Calculated properties

PET-MAD-S 1.6 (machine-learned potential) predicts that SrPtO3 (space group P63mc) (on the lattice of SrNiO3) (remark: without LO-TO splitting) has a highest phonon wavenumber at q = 0 (without LO–TO splitting) of 700 cm^-1.